Compound	Symmetry	Method	Result
Ca3Au2Bi	No. 164	r²SCAN+rVV10	unit cell volume 308.6 Å³; number of formula units Z 2
Na3Li3Bi2	P-6m2	PET-OMAD-S+D3(BJ) (machine-learned potential)	unit cell volume 193.4 Å³; number of formula units Z 1
SrAuF5	No. 2	PET-MAD-S 1.6 (machine-learned potential)	unit cell volume 118.6 Å³; number of atoms in the cell 7
Ca5Ti2N6	No. 15	r²SCAN	unit cell volume 829.9 Å³; number of atoms in the cell 52